{"compound": "CaAgAlF6", "space_group": "P-31c", "method": "DFT (r2SCAN)", "bulk modulus [GPa]": 51}